Calculated properties

compound, space group, system, theory, phonon thermal conductivity [W/m-K], k_L (no isotope scattering) [W/m-K], lattice thermal conductivity at a grain size of 100 nm [W/m-K], lattice thermal diffusivity [mm²/s], ρc_v [MJ/(m³ K)], specific-heat-weighted anharmonic phonon linewidth in percent of frequency
chromium antimony triselenide, Pnma, evaluated at temperature T = 600 K, r2SCAN+rVV10, 1.1, 1.1, 0.94, 0.65, 1.74, 3.5